| compound | space group | theory | remark | result |
|---|---|---|---|---|
| amorphous W64Y36 | - | r2SCAN | a learned potential made the glass; the alloy has partly unmixed | density 11.4 g/cc |
| SnPt2S2Se4 | Cm | HSE06+D3 | - | density 7.400 g/cc; average nearest-neighbor distance 2.458 angstrom; unit cell dimension a 19.01 angstrom; lattice constant b 3.682 angstrom; unit-cell parameter c 5.698 angstrom; angle between the a and c axes of the conventional cell 90.28 degrees |
| TaAl2C2 | P63/mmc | PBEsol | - | density 7.035 g/cc; average nearest-neighbor distance 2.084 angstrom; unit cell dimension a 3.109 angstrom; unit-cell parameter c 14.60 angstrom; average of the 3 shortest interatomic distances from the Al site 2.040 angstrom |
| ordered Hf0.5Zr0.5O2 | P-4m2 | r2SCAN | - | density 8.25 g/cc; E_hull (compound itself excluded from the hull) 38 meV per atom; atomization energy per atom 7.64 eV atom⁻¹ |